BaAgCuAs2 [I-4m2, tetragonal] (at the lattice parameters of BaMgCuAs2) was studied in DFT-PBEsol, where its resistivity times mean free path, ρλ (along c) equals 18.25 10⁻¹⁶ Ω m².
Within r2SCAN+rVV10, Cs2AgCmBr6 [Fm-3m, cubic] is found to have an energy above hull of 3 meV/atom, a cohesive energy of 3.55 eV/atom, a density of 5.12 g/cm³, a net moment of 0.00 μB per formula unit and a formation energy with spin-orbit coupling of -1.759 eV/atom.
Within DFT (r2SCAN), Sc4Ru7Si6 [Im-3m, cubic] is found to have a bulk modulus of 183 GPa.
Within DFT (r2SCAN), Ag5BiS5 [C2/m, monoclinic] is found to have a mean Bader basin volume (Ag) of 20.2 Å³, a mean Bader basin volume (Bi) of 19.4 Å³ and a mean Bader basin volume (S) of 21.7 Å³.
LaInAlGe2 [P3m1, trigonal] was studied in WC, where its density of states within about 0.2 eV of the Fermi level equals 0.395 states/eV per atom.
Ca5Ir3S12 [P-62m, hexagonal] (+0.8% strain applied along the [1-100] axis) was studied in hybrid DFT (HSE06), where its density of states within about 0.4 eV of the Fermi level equals 0.405 states/eV per atom.
Within r2SCAN+rVV10, Ta2S8At [I422, tetragonal] is found to have a permittivity at 633 nm (ε1) of 12 and a permittivity at 633 nm (ε2) of 3.0.
Ta2Nb4CN2 [C2, monoclinic] was studied in PBEsol+DMFT, where its largest lasting moment of a d shell in the paramagnet equals 0.055 μB, its largest instantaneous moment of a d shell equals 1.682 μB and its mass enhancement of the quasiparticles equals 1.062.
Within DFT (r2SCAN), Ni3IrGa4 [I4/mmm, tetragonal] (remark: metallic, and in good metals electrons carry most of the heat) is found to have a bulk over shear modulus of 3.49, a longitudinal sound speed of 4.91 km/s, a transverse sound speed of 2.24 km/s, a mean sound speed of 2.52 km/s, a Debye temperature of 323 K and a minimum lattice thermal conductivity of 0.97 W/(m K).
potassium manganate(VII) [Pnma, orthorhombic] was studied in DFT (r2SCAN), where its nearest neighbours (Mn–O) equals 1.59 Å and its nearest neighbours (K–O) equals 2.76 Å.
Within HSEsol, an atomically thin sheet of Mn2CoO6 [C2/m, monoclinic] (1 layer thick) (remark: not the ground state) is found to have a largest spin moment on one atom of 2.804 μB.
Ag6OsF12 [R-3, rhombohedral] was studied in DFT (r2SCAN), where its distance to the next valence band of its spin equals 0.00 eV.